Computed values

compound, symmetry, method, magnetic moment per atom [μB per atom]
BaCaW2O8, "C2/m, No. 12", HSE06, 0.00